Computed values

Compound  Space group  Method  Result
MnGe(BO3)2  R-3  r2SCAN+U  Mn-projected mean phonon frequency 181 cm⁻¹; Ge-projected mean phonon frequency 282 cm⁻¹; B-projected mean phonon frequency 906 cm⁻¹; O-projected mean phonon frequency 546 cm⁻¹
potassium nickel vanadium sulfide (K2NiVS4)  Fddd  r2SCAN+rVV10  K-projected mean phonon frequency 101 cm⁻¹; Ni-projected mean phonon frequency 174 cm⁻¹; V-projected mean phonon frequency 301 cm⁻¹; S-projected mean phonon frequency 235 cm⁻¹
barium vanadium nitride (Ba2VN3)  Cmce  r²SCAN  Ba-projected mean phonon frequency 97 cm⁻¹; V-projected mean phonon frequency 387 cm⁻¹; N-projected mean phonon frequency 427 cm⁻¹
barium copper zirconium selenide (Ba2Cu2ZrSe5)  C2/m  r2SCAN+rVV10  mean vibrational frequency 125 cm⁻¹; first-moment Debye temperature 240 K; largest gap in the phonon spectrum 0 cm⁻¹; zero-point vibrational energy (ZPVE) 23.3 meV/atom; specific isochoric heat capacity cv at T = 298 K 0.271 kJ/(kg K)
intermetallic CoNi7  Fm-3m  r²SCAN  Co-projected mean phonon frequency 214 cm⁻¹; Ni-projected mean phonon frequency 213 cm⁻¹
praseodymium chromium germanide (PrCrGe3)  P6_3/mmc  r²SCAN  Pr-projected mean phonon frequency 97 cm⁻¹; Cr-projected mean phonon frequency 194 cm⁻¹; Ge-projected mean phonon frequency 159 cm⁻¹
calcium cadmium phosphide (Ca2CdP2)  Cmc2_1  r²SCAN  Ca-projected mean phonon frequency 169 cm⁻¹; Cd-projected mean phonon frequency 107 cm⁻¹; P-projected mean phonon frequency 230 cm⁻¹
BiNbO4  Pnna  r²SCAN  Bi-projected mean phonon frequency 106 cm⁻¹; Nb-projected mean phonon frequency 252 cm⁻¹; O-projected mean phonon frequency 407 cm⁻¹
potassium barium copper sulfide (K3BaCu7S6)  C2/m  r²SCAN  K-projected mean phonon frequency 122 cm⁻¹; Ba-projected mean phonon frequency 79 cm⁻¹; Cu-projected mean phonon frequency 130 cm⁻¹; S-projected mean phonon frequency 231 cm⁻¹
intermetallic Sr5Sn3  I4/mcm  r²SCAN  mean vibrational frequency 91 cm⁻¹; first-moment Debye temperature 174 K; largest gap in the phonon spectrum 24 cm⁻¹; zero-point vibrational energy (ZPVE) 16.9 meV/atom; specific isochoric heat capacity cv at T = 298 K 0.247 kJ/(kg K)
Dy4B6O15  C2/c  r²SCAN  Dy-projected mean phonon frequency 134 cm⁻¹; B-projected mean phonon frequency 845 cm⁻¹; O-projected mean phonon frequency 549 cm⁻¹
intermetallic TiFeIrGa  F-43m  r²SCAN  Ti-projected mean phonon frequency 268 cm⁻¹; Fe-projected mean phonon frequency 219 cm⁻¹; Ir-projected mean phonon frequency 142 cm⁻¹; Ga-projected mean phonon frequency 196 cm⁻¹